| formula | symmetry | theory | remark | average electron effective mass [m_e] |
|---|---|---|---|---|
| lutetium orthoaluminate perovskite | - | DFT (r2SCAN) | - | 0.78 |
| Tl2HgSnI4 | C2/m | r2SCAN+rVV10 | - | 0.32 |
| indium monochloride | #225 | DFT (r2SCAN) | - | 0.27 |
| Br6 Cs5 In1 | #12 | r2SCAN+rVV10 | - | 1.50 |
| Ba3 Ge1 O5 | #160 | DFT (r2SCAN) | - | 0.44 |
| Ca1 N1 O2 Ta1 | #74 | BLYP | - | 0.31 |
| Ag1 F6 Pt1 Rb1 | #149 | DFT (LDA) | doubtful | 4.75 |
| Bi3 Cu1 Na2 S8 Zr1 | #12 | DFT-PBEsol | - | 0.26 |